We ran r²SCAN on InScGe2O7 [C2] and found that its volume of the conventional unit cell is 279.8 Å³ and its number of formula units Z is 2.